We ran r²SCAN on BeCu2GeS4 (#82) and found that its unit cell volume (16 atoms) is 274.1 Å³.

When ordered GeS0.5Te0.5 (#160) is calculated with LDA, the unit cell volume (hexagonal axes) is 267.2 Å³ and the number of atoms in the cell is 12.

We ran GGA-PBE on LiSrLaTi3O9 (P3m1) and found that its unit cell volume is 181.5 Å³ and its number of formula units Z is 1.

We ran r²SCAN on Co4Ir2TaV3 (#31) and found that its unit cell volume (20 atoms) is 250.3 Å³ and its volume per atom is 12.52 Å³.

We ran PET-OMat-S (machine-learned potential) on tin carbide (#166) and found that its unit cell volume (hexagonal axes) is 204.0 Å³ and its number of atoms in the cell is 12.

When boron phosphide (#166) is calculated with GFN1-xTB (tight binding), the unit cell volume (hexagonal axes, 12 atoms) is 145.3 Å³.

When CdPbSe4Sn2 (#12) is calculated with r2SCAN+rVV10, the unit-cell volume (Z = 2) is 423.3 Å³ and the volume per atom is 26.46 Å³.

We ran rVV10 on hexagonal Sb2Te (P-3m1) and found that its unit cell volume (9 atoms) is 304.9 Å³.

When SnSi2HfO8 (Pmmm) is calculated with MACE-MPA-0 (machine-learned potential), the cell volume V (Z = 1) is 122.9 Å³ and the volume per atom is 10.24 Å³.

We ran r²SCAN on BaCa2Sb2 (#164) and found that its cell volume V is 196.2 Å³ and its number of atoms in the cell is 5.

When AlB2-type vanadium diboride (#191) is calculated with r²SCAN, the unit cell volume is 23.26 Å³ and the number of formula units Z is 1.

When LiBC (P4/mbm) is calculated with r²SCAN, the cell volume V is 107.2 Å³ and the number of formula units Z is 4.

When AlEu2NO3 (#107) is calculated with r²SCAN, the cell volume (14 atoms) is 167.3 Å³.

When Cs2FLaO12Sb4 (#148) is calculated with r2SCAN+rVV10, the unit-cell volume (hexagonal axes, 60 atoms) is 1036 Å³.

When Cs2Co3O6 (P1) is calculated with r2SCAN+U, the unit cell volume is 196.5 Å³ and the number of formula units Z is 1.

When AuCuIn2S4 (I-4) is calculated with GGA-PBEsol, the volume of the unit cell (Z = 2) is 353.9 Å³.

When HgS4Sn2Zn (#12) is calculated with SOGGA, the cell volume V is 334.5 Å³ and the number of formula units Z is 2.

We ran PET-MAD-S 1.6 (machine-learned potential) on Mo5Ta (#123) and found that its unit-cell volume is 96.59 Å³ and its number of atoms in the cell is 6.

When Br4HK5 (#166) is calculated with GGA-PBEsol, the volume of the conventional unit cell (hexagonal axes, 30 atoms) is 983.9 Å³.

When ordered Sc0.8Al0.2N (#166) is calculated with SevenNet-0+D3(BJ) (machine-learned potential), the unit-cell volume (hexagonal axes) is 316.1 Å³, the number of atoms in the cell is 30 and the volume per atom is 10.54 Å³.

We ran r2SCAN+U on MgNi2O3 (#164) and found that its cell volume V is 55.14 Å³ and its number of atoms in the cell is 6.

We ran r²SCAN on AlN2P (#2) and found that its volume of the unit cell (8 atoms) is 115.0 Å³.

When Ge3Pb7Sn2 (#156) is calculated with r²SCAN, the cell volume (Z = 1) is 426.3 Å³.

When Al5Ir (#140) is calculated with r²SCAN, the cell volume (Z = 4) is 398.4 Å³.

We ran optB88-vdW on AlLiO4Zn2 (#121) and found that its unit cell volume is 181.0 Å³ and its number of atoms in the cell is 16.

We ran MACE-MPA-0 (machine-learned potential) on GeO8Si3 (#5) and found that its volume of the unit cell is 376.9 Å³ and its number of formula units Z is 2.

We ran GGA-PBEsol on HfTaZr (I4mm) and found that its volume of the unit cell (Z = 2) is 121.2 Å³.

When CGe2Sn3 (#156) is calculated with GGA-PBE, the cell volume is 151.7 Å³ and the number of atoms in the cell is 6.

When Au3BrCl2Te6 (#1) is calculated with rVV10, the cell volume V (Z = 1) is 360.6 Å³.

We ran GGA-PBEsol on Au4Si3Sb (I4/mmm) and found that its unit-cell volume (16 atoms) is 299.8 Å³.

When Ba2CuO3 (#71) is calculated with r²SCAN, the unit cell volume is 204.2 Å³ and the number of atoms in the cell is 12.

When sulvanite copper niobium sulfide (#215) is calculated with AM05+U, the cell volume (8 atoms) is 164.9 Å³.